{"compound": "4H-SnS2", "space_group": "P63mc", "method": "r2SCAN", "remark": "signs depend on the cell's orientation", "second-harmonic coefficient (d31) [pm/V]": -8.67, "second-harmonic coefficient (d33) [pm/V]": -4.99}
{"compound": "PdCoMg4La2", "space_group": "Amm2", "method": "r2SCAN", "shear modulus [GPa]": 25.5, "Young's modulus [GPa]": 65.3, "Poisson ratio": 0.28, "density [g/cm³]": 4.76, "hydrostatic bulk modulus [GPa]": 50.1, "universal anisotropy index": 1.4}
{"compound": "rubidium hexafluorobromate", "space_group": "R-3m", "system": "p-type carriers", "method": "HSE06 + spin-orbit coupling", "remark": "The holes are so heavy that they may hop rather than move in bands, which the calculation assumes", "Seebeck coefficient at 600 K (doping 1e+18 per cm³) [μV/K]": 818, "Seebeck coefficient at 600 K (doping 1e+19 per cm³) [μV/K]": 620, "Seebeck coefficient at 600 K (doping 1e+20 per cm³) [μV/K]": 421, "Seebeck coefficient at 600 K (doping 1e+21 per cm³) [μV/K]": 222}
{"compound": "Bi2SbSe4", "space_group": "C2/m", "method": "r²SCAN+rVV10", "energy of formation [eV/atom]": -0.3}
{"compound": "La2NiGa10", "space_group": "I4/mmm", "method": "PET-OMAD-S (machine-learned potential)", "volume [Å³/atom]": 19}
{"compound": "V2CaB6", "space_group": "Immm", "method": "r2SCAN", "interband ε2 (3 eV)": 12, "interband ε2 (5 eV)": 6.7}
{"compound": "Cd2KCsP2 (11-20)", "space_group": "P-3m1", "system": "4.4 Å thin film", "method": "HSE06", "theoretical band gap [eV]": 1.6}
{"compound": "ZrYO3", "space_group": "C2", "method": "r2SCAN", "elastic constant (C46) [GPa]": 0.8}